First-principles data

According to r2SCAN+rVV10, BaNdAgTe2Se (Cmcm) has a field gradient Vzz (Ag) of -1.23 ×10²¹ V/m², a field gradient's asymmetry (Ag) of 0.31, a field gradient Vzz (Ba) of -1.30 ×10²¹ V/m², a field gradient's asymmetry (Ba) of 0.64, a quadrupole coupling size (Ba) of 7.43 MHz and a highest NQR line (Ba) of 3.96 MHz.

At the r²SCAN level, Cu6MnWSe8 (P-4m2) shows a field gradient Vzz (Mn) of -0.76 ×10²¹ V/m², a field gradient's asymmetry (Mn) of 0.00, a quadrupole coupling size (Mn) of 6.04 MHz, a highest NQR line (Mn) of 1.81 MHz, a field gradient Vzz (W) of 3.44 ×10²¹ V/m² and a field gradient's asymmetry (W) of 0.00.

According to r2SCAN+rVV10, Rb2CdCl2F2 (I4/mmm) has a field gradient Vzz (Cl) of 7.79 ×10²¹ V/m², a field gradient's asymmetry (Cl) of 0.00, a quadrupole coupling size (Cl) of 15.4 MHz, a highest NQR line (Cl) of 7.70 MHz, a field gradient Vzz (F) of 7.82 ×10²¹ V/m² and a field gradient's asymmetry (F) of 0.17.

According to r²SCAN, CaBeAsH (R-3m) has a field gradient Vzz (Be) of 0.023 ×10²¹ V/m², a field gradient's asymmetry (Be) of 0.00, a quadrupole coupling size (Be) of 0.030 MHz, a highest NQR line (Be) of 0.015 MHz, a field gradient Vzz (As) of -6.67 ×10²¹ V/m² and a field gradient's asymmetry (As) of 0.00.

At the r²SCAN level, KGdTe2O8 (Cmcm) shows a field gradient Vzz (K) of -2.86 ×10²¹ V/m², a field gradient's asymmetry (K) of 0.48, a quadrupole coupling size (K) of 4.16 MHz, a highest NQR line (K) of 2.16 MHz, a field gradient Vzz (Gd) of -5.29 ×10²¹ V/m² and a field gradient's asymmetry (Gd) of 0.50.

According to r²SCAN, Na6ZnSi2 (C2/m) has a field gradient Vzz (Zn) of -13.4 ×10²¹ V/m², a field gradient's asymmetry (Zn) of 0.06, a quadrupole coupling size (Zn) of 39.4 MHz, a highest NQR line (Zn) of 11.8 MHz, a field gradient Vzz (Si) of 1.11 ×10²¹ V/m² and a field gradient's asymmetry (Si) of 0.03.

According to r²SCAN, TiNi7Sb2As2 (I4/mmm) has a field gradient Vzz (Ti) of 0.11 ×10²¹ V/m², a field gradient's asymmetry (Ti) of 0.00, a quadrupole coupling size (Ti) of 0.655 MHz, a highest NQR line (Ti) of 0.140 MHz, a field gradient Vzz (Sb) of 3.58 ×10²¹ V/m² and a field gradient's asymmetry (Sb) of 0.00.

At the r2SCAN+rVV10 level, RbAgZnTe2 (Cmme) shows a field gradient Vzz (Rb) of 2.27 ×10²¹ V/m², a field gradient's asymmetry (Rb) of 0.71, a quadrupole coupling size (Rb) of 7.34 MHz, a highest NQR line (Rb) of 3.96 MHz, a field gradient Vzz (Ag) of -19.0 ×10²¹ V/m² and a field gradient's asymmetry (Ag) of 0.31.

At the r²SCAN level, VMn2Zn (P4/mmm) shows a field gradient Vzz (V) of 2.18 ×10²¹ V/m², a field gradient's asymmetry (V) of 0.00, a quadrupole coupling size (V) of 2.75 MHz, a highest NQR line (V) of 0.588 MHz, a field gradient Vzz (Mn) of -1.92 ×10²¹ V/m² and a field gradient's asymmetry (Mn) of 0.00.

At the r²SCAN level, Sc2Pt3Al (R-3m) shows a field gradient Vzz (Sc) of 0.01 ×10²¹ V/m², a field gradient Vzz (Al) of -1.71 ×10²¹ V/m², a field gradient's asymmetry (Al) of 0.00, a quadrupole coupling size (Al) of 6.08 MHz and a highest NQR line (Al) of 1.82 MHz.

At the r²SCAN level, AgCuSnF6 (P-31c) shows a field gradient Vzz (Ag) of 1.11 ×10²¹ V/m², a field gradient's asymmetry (Ag) of 0.00, a field gradient Vzz (Cu) of 1.84 ×10²¹ V/m², a field gradient's asymmetry (Cu) of 0.00, a quadrupole coupling size (Cu) of 9.81 MHz and a highest NQR line (Cu) of 4.90 MHz.

According to r2SCAN+U, double perovskite La2ZnMnO6 has a field gradient Vzz (La) of -10.6 ×10²¹ V/m², a field gradient's asymmetry (La) of 0.25, a quadrupole coupling size (La) of 53.0 MHz, a highest NQR line (La) of 11.3 MHz, a field gradient Vzz (Zn) of -0.28 ×10²¹ V/m² and a field gradient's asymmetry (Zn) of 1.